Simulation summary

At the DFT-r2SCAN level, sarrabusite (Pb5Cu(SeO3)4Cl4) shows a nearest neighbours (Se–O) of 1.68 Å, a nearest neighbours (Cu–O) of 1.99 Å, a nearest neighbours (Pb–O) of 2.46 Å, a nearest neighbours (Cu–Cl) of 2.69 Å and a nearest neighbours (Pb–Cl) of 2.93 Å.

At the r2SCAN with HSE06 band edges level, the point defect Pm_Ba in orthorhombic barium metaniobate (space group Pbam) (remark: further charges may be stable) shows a unpaired electrons outside 4f shells (charge +1) of 0.00 and a unpaired electrons outside 4f shells (charge 0) of 1.

At the r2SCAN+rVV10 with HSE06 band edges level, Au(111) on top of MgCO3(10−14) (calcite type) shows an electron barrier of 3.49 eV.

At the r2SCAN+rVV10 level, Ba3Pd4Bi2 (space group C2/m) shows a plasma frequency of 2.78 eV, a rms Fermi velocity of 6.21 ×10⁵ m/s, a resistivity times mean free path of 40.2 ×10⁻¹⁶ Ω m², a lowest plasma frequency of 0.47 eV, a highest plasma frequency of 4.12 eV and a resistivity times mean free path along best axis of 19.2 ×10⁻¹⁶ Ω m².

According to DFT-r2SCAN, trigonal TiTa2Mo6 (space group P-31m) has an absorption of a small sphere in water (400 to 700 nm) of 10 μm²/μm³ and an absorption of a small sphere in water (700 to 1350 nm) of 3.7 μm²/μm³.

At the DFT-r2SCAN level, rhombohedral CrMnFe6 (space group R-3m) shows a quadrupole coupling size (Mn) of 12.9 MHz and a highest NQR line (Mn) of 3.88 MHz.

According to PBEsol, for the best-conducting or the mean polarisation, rhombohedral Ni3InSnSe2 (space group R-3m) (wavelength: 633, thickness: 10) (remark: above a zero of ε1 at 2.13 eV that is too damped to count) has an energy of the lowest plasmon for the best-conducting or the mean polarisation of 16.58 eV.

According to DFT-r2SCAN, cubic SrAu4Sn (space group F-43m) has a unscreened plasma energy of free electrons of 2.70 eV, a lowest plasmon of 9.40 eV, a sunlight absorbed by an opaque piece of 39 %, a daylight through a 10 nm film of 19 % and a mean interband ε2 from 800 to 2500 nm of 60.

According to r2SCAN + SOC, tetragonal Ni5RuPt4 (space group P4/mmm) has a spin magnetisation of 0.34 T.

According to DFT-r2SCAN, monoclinic Li3LaY2Se6 (space group C2/m) has a hole mass (normal to the ab plane) of 0.39 m_e, a hole mass (along b) of 2.1 m_e and a hole mass (along a) of 2.1 m_e.

At the MACE-MPA-0 (machine-learned potential) level, hexagonal Mn3CoRuGe3 (space group P6322) shows an energy of formation of -0.15 eV per atom.

According to r2SCAN+rVV10, the Rh(100)/Zr3Ge(100) interface, lattice match 2 has a work of separation of 5.23 J/m², a shortest distance across of 2.44 Å and a contact potential of 1.36 eV.